Simulation summary

Calculations on the neutral point defect Va_Zn (11-fold site) in Sr₂Ca₂Zn₃ (space group R3̄m) (28 atoms per supercell) with DFT-r2SCAN yield an avg. 1NN radial relaxation around the defect (+ outward, − inward) of 0.025 Å and a largest displacement magnitude among host-lattice atoms of 0.126 Å.
With DFT-r2SCAN, we obtain for the neutral point defect Va_In in AgInSn (space group P2/m) (24 atoms per supercell) an avg. 1NN radial relaxation around the defect (+ outward, − inward) of -0.102 Å and a largest displacement magnitude among host-lattice atoms of 0.215 Å.
Calculations on a neutral S vacancy (next to 2 Nb and 1 Re) in NbReS2Te2 (space group Imm2) (36-atom cell) with DFT-r2SCAN yield an avg. 1NN radial relaxation around the defect (+ outward, − inward) of -0.078 Å and a largest displacement magnitude among host-lattice atoms of 0.154 Å.
Calculations on a neutral K vacancy in K2Te5 (space group C2/m) (28-atom cell) with DFT-r2SCAN yield an avg. 1NN radial relaxation around the defect (+ outward, − inward) of 0.013 Å and a largest displacement magnitude among host-lattice atoms of 0.325 Å.
Calculations on the neutral point defect Va_Sr in Sr₃GeO₅ (space group P4̄3m) (36 atoms per supercell) with DFT-HSE06 yield an avg. 1NN radial relaxation around the defect (+ outward, − inward) of 0.250 Å and a largest displacement magnitude among host-lattice atoms of 0.416 Å.
With DFT-r2SCAN, we obtain for the neutral point defect Va_Ga (12-fold site) in ZrMnGa₅ (space group P4/mmm) (28 atoms per supercell) an avg. 1NN radial relaxation around the defect (+ outward, − inward) of -0.061 Å and a largest displacement magnitude among host-lattice atoms of 0.122 Å.
With DFT-r2SCAN, we obtain for the neutral point defect Va_S in Mg₄STe₃ (space group Pmm2) (32 atoms per supercell) an avg. 1NN radial relaxation around the defect (+ outward, − inward) of -0.117 Å and a largest displacement magnitude among host-lattice atoms of 0.308 Å.
With DFT-r2SCAN, we obtain for the neutral point defect Va_Mn in Mg₃MnO₄ (space group Cmmm) (32 atoms per supercell) an avg. 1NN radial relaxation around the defect (+ outward, − inward) of 0.090 Å and a largest displacement magnitude among host-lattice atoms of 0.221 Å.
With DFT-r2SCAN, we obtain for the neutral point defect Si_Zr (13-fold site) in Zr₃Pt₄Si₄ (space group Immm) (33 atoms per supercell) an avg. 1NN radial relaxation around the defect (+ outward, − inward) of -0.020 Å and a largest displacement magnitude among host-lattice atoms of 0.146 Å.
With DFT-r2SCAN, we obtain for the neutral point defect Nb_Mo (site 2 of 4) in NbMo₁₅ (space group Pm3̄m) (32 atoms per supercell) an avg. 1NN radial relaxation around the defect (+ outward, − inward) of 0.021 Å and a largest displacement magnitude among host-lattice atoms of 0.021 Å.
With DFT-r2SCAN, we obtain for a neutral Cr vacancy in ScTaCr4 (space group F-43m) (24-atom cell) an avg. 1NN radial relaxation around the defect (+ outward, − inward) of -0.051 Å and a largest displacement magnitude among host-lattice atoms of 0.101 Å.
Calculations on the neutral point defect Ni_Co in Rb₂CoNi₂S₄ (space group Fmmm) (36 atoms per supercell) with DFT-r2SCAN yield an avg. 1NN radial relaxation around the defect (+ outward, − inward) of -0.008 Å and a largest displacement magnitude among host-lattice atoms of 0.016 Å.
Calculations on the neutral point defect Sr_In (6-fold site) in SrIn₅ (space group F4̄3m) (24 atoms per supercell) with DFT-r2SCAN yield an avg. 1NN radial relaxation around the defect (+ outward, − inward) of 0.173 Å and a largest displacement magnitude among host-lattice atoms of 0.538 Å.
Calculations on the neutral point defect W_Na (site 2 of 3) in Na₃LiWO₅ (space group P1̄) (40 atoms per supercell) with DFT-HSE06 yield an avg. 1NN radial relaxation around the defect (+ outward, − inward) of -0.258 Å and a largest displacement magnitude among host-lattice atoms of 0.446 Å.
With DFT-r2SCAN, we obtain for the neutral point defect Va_V (site 1 of 3) in HfV₃O₈ (space group Cm) (36 atoms per supercell) (remark: doubtful: the result may have an error that comes from the set-up or the analysis) an avg. 1NN radial relaxation around the defect (+ outward, − inward) of 0.179 Å.
Calculations on the neutral point defect Li_La in double perovskite LiLa₂RuO₆ (40 atoms per supercell) with DFT-r2SCAN (remark: not the ground state) yield an avg. 1NN radial relaxation around the defect (+ outward, − inward) of 0.051 Å and a largest displacement magnitude among host-lattice atoms of 0.211 Å.